r²SCAN gives cubic MnPtBe2 [Fm-3m, cubic] a density of 10.08 g/cm³, a cohesive energy of 4.70 eV/atom and a states at Fermi level of 0.27 per eV per atom.
r²SCAN+U gives MnB2O4 [P21] a density of 3.96 g/cm³ and an energy above competing phases of 33 meV/atom.
r²SCAN+rVV10 gives cervantite (antimony tetroxide) a density of 6.62 g/cm³ and a cohesive energy of 4.40 eV/atom. Experiment gives it a density of 6.64 g/cm³ (cervantite). Experiment gives SbO2 (phase not stated) a cohesive energy of 4.1853 eV per atom (0 K).
r²SCAN predicts that Gd2Ru3Ir2Ga9 [I4/mmm] has a density of 10.57 g/cm³, a cohesive energy of 4.74 eV/atom and a states at Fermi level of 0.25 per eV per atom.
r²SCAN gives tetragonal Mn2RuP2 [P4_2/nmc, tetragonal] a density of 6.79 g/cm³, an energy above competing phases of 68 meV/atom, a cohesive energy of 4.46 eV/atom and a states at Fermi level of 0.16 per eV per atom.
r²SCAN predicts that orthorhombic Li7Pt2As3 [Imm2, orthorhombic] has a density of 6.61 g/cm³, a cohesive energy of 3.27 eV/atom and a states at Fermi level of 0.29 per eV per atom.
r²SCAN+rVV10 gives monoclinic Ga3I2Br [Cm, monoclinic] a density of 4.48 g/cm³, an energy above competing phases of 1 meV/atom and a cohesive energy of 2.71 eV/atom.
r²SCAN gives monoclinic TlSbSe2 [C2/c, monoclinic] a density of 6.44 g/cm³, an energy above competing phases of 17 meV/atom and a cohesive energy of 2.80 eV/atom.
r²SCAN+rVV10 predicts that RbIBr2 [C2/m] has a density of 4.03 g/cm³, an energy above competing phases of 49 meV/atom and a cohesive energy of 2.35 eV/atom. As measured, RbIBr2 (orthorhombic, Pnma) has a density of 3.84 g/cm³.
GGA-PBE gives orthorhombic V7Cr2B2C7 [Cmmm, orthorhombic] a density of 5.89 g/cm³, a cohesive energy of 6.79 eV/atom and a states at Fermi level of 0.50 per eV per atom.
r²SCAN+rVV10 predicts that Ra2BaI6 [I4/mmm] has a density of 5.12 g/cm³, an energy above competing phases of 35 meV/atom and a cohesive energy of 3.63 eV/atom.
r²SCAN gives tetragonal LiAcHfO4 [P4/nmm, tetragonal] a density of 7.96 g/cm³ and a cohesive energy of 6.66 eV/atom.
r²SCAN+U gives tetragonal K2MnCl5 [I4mm, tetragonal] a density of 2.22 g/cm³ and an energy above competing phases of 30 meV/atom.
GGA-PBEsol gives tetragonal Sb2AlP3 [I-4m2, tetragonal] a density of 4.060 g/cm³, a mean distance to the nearest neighbour of 2.504 Å, a lattice constant a of 3.814 Å, a lattice constant c of 20.44 Å and a mean distance from the Sb site to its 4 nearest neighbours of 2.670 Å.
r²SCAN gives GdBi2O4I [P4/mmm] a density of 8.46 g/cm³, an energy above competing phases of -67 meV/atom and a cohesive energy of 4.71 eV/atom.
r²SCAN+rVV10 gives orthorhombic CsFe2F6 [Imma, orthorhombic] a density of 4.21 g/cm³, an energy above competing phases of -28 meV/atom, a cohesive energy of 4.53 eV/atom and a states at Fermi level of 0.51 per eV per atom.
r²SCAN gives hexagonal Ra3Sr [P6_3/mmc, hexagonal] a density of 4.57 g/cm³.
r²SCAN+rVV10 predicts that orthorhombic NbW3Te6Se2 [Pmm2, orthorhombic] has a density of 8.75 g/cm³, an energy above competing phases of 44 meV/atom, a cohesive energy of 4.67 eV/atom and a states at Fermi level of 0.30 per eV per atom.
r²SCAN predicts that MnP-type ruthenium monophosphide has a density of 8.13 g/cm³, a cohesive energy of 5.47 eV/atom and a states at Fermi level of 0.20 per eV per atom. Experiment gives it a density of 8.194 g/cm³ (x-ray).
r²SCAN gives hexagonal Y3CuAg2In3 [P-62m, hexagonal] a density of 7.35 g/cm³, an energy above competing phases of -7 meV/atom, a cohesive energy of 3.76 eV/atom and a states at Fermi level of 0.40 per eV per atom.
r²SCAN+rVV10 gives monoclinic KTaSeF4 [Cc, monoclinic] a density of 4.43 g/cm³ and a cohesive energy of 5.09 eV/atom.
r²SCAN gives cubic NaCd2 [Fd-3m, cubic] a density of 5.60 g/cm³, a cohesive energy of 1.20 eV/atom and a states at Fermi level of 0.26 per eV per atom.
r²SCAN predicts that monoclinic InAlO3 [C2/m, monoclinic] has a density of 5.35 g/cm³, an energy above competing phases of 36 meV/atom and a cohesive energy of 5.45 eV/atom.
r²SCAN+rVV10 gives trigonal Mg3Zn3As4 [P3m1, trigonal] a density of 4.89 g/cm³, an energy above competing phases of 5 meV/atom and a cohesive energy of 2.78 eV/atom.
r²SCAN+rVV10 gives NiTe [R-3m] a density of 7.37 g/cm³, an energy above competing phases of 26 meV/atom, a cohesive energy of 3.89 eV/atom and a states at Fermi level of 0.68 per eV per atom. In the lab, NiTe (NiAs type, P63/mmc) shows a density of 8.5 g/cm³ (X-ray density, X-ray powder diffraction). In the lab, NiTe (P63/mmc) shows a cohesive energy of 660 kJ/mol (heats of formation).
r²SCAN predicts that hexagonal K2Ge4O9 [P6_3/m, hexagonal] has a density of 4.13 g/cm³, an energy above competing phases of 23 meV/atom and a cohesive energy of 4.76 eV/atom. When K2Ge4O9 (phase not stated) is measured, the density is 4.12 g/cm³ (294.65 K).
r²SCAN+rVV10 gives orthorhombic Ca2Si [Pnma] a density of 2.20 g/cm³, an energy above competing phases of -44 meV/atom and a cohesive energy of 3.64 eV/atom. As measured, Ca2Si (Pnma) has a density of 2.17 g/cm³ (PbCl2 type).
GGA-PBEsol gives orthorhombic MgZn3F8 [Immm, orthorhombic] a density of 4.492 g/cm³, a mean distance to the nearest neighbour of 2.007 Å, a lattice constant a of 6.238 Å, a lattice constant b of 6.637 Å, a lattice constant c of 6.650 Å and a mean distance from Mg to its 6 nearest neighbours of 1.999 Å.
r²SCAN gives hexagonal Th3OsGa2Al3 [P-62m, hexagonal] a density of 9.35 g/cm³, an energy above competing phases of -18 meV/atom, a cohesive energy of 5.35 eV/atom and a states at Fermi level of 0.39 per eV per atom.
r²SCAN+D4 gives orthorhombic IrTeCl [Pmn2_1, orthorhombic] a density of 8.57 g/cm³.
r²SCAN+U predicts that orthorhombic Mn2O5 [Cmmm, orthorhombic] has a density of 3.99 g/cm³, an energy above competing phases of 455 meV/atom and a states at Fermi level of 0.39 per eV per atom.
r²SCAN gives hexagonal Mg6IrAl2 [P-62m, hexagonal] a density of 3.79 g/cm³, an energy above competing phases of 164 meV/atom, a cohesive energy of 2.87 eV/atom and a states at Fermi level of 0.30 per eV per atom.